Q: What does r2SCAN give for Y2Mn2B2C (No. 12)?
A: The magnetic moment per atom is 0.5 μ_B/atom.

Task: estimate the r2SCAN result for CoRuGaSi (No. 216).
Answer: CIELAB lightness L* 74, CIELAB red-green coordinate a* 1, CIELAB b* (+ yellow, − blue) 0.00 and metric chroma C*ab 1

Q: What does r2SCAN give for NpIn3 (No. 221)?
A: The density of states at the Fermi energy is 0.54 per eV per atom.

Task: estimate the r²SCAN+rVV10 shifted to the HSE06 gap result for RbNaZnTe2 (No. 15).
Answer: static refractive index n(0) 2.24, ion-clamped dielectric constant 5.04, real part of the complex refractive index at 589 nm 2.42, long-wavelength Δn 0.114, optical birefringence at 589 nm 0.117 and photon energy hν at the 1 per micron onset of direct absorption 2.79 eV